DFT (LDA) gives Ru<sub>7</sub>Si<sub>2</sub>O<sub>12</sub> in C2/c, No. 15 an enthalpy of formation of -1.23 eV per atom. DFT (r2SCAN) predicts that Ag<sub>3</sub>PS<sub>4</sub> in P-43n, No. 218 (remark: signs depend on the cell's orientation) has a nonlinear optical coefficient d<sub>14</sub> of 15.9 pm/V.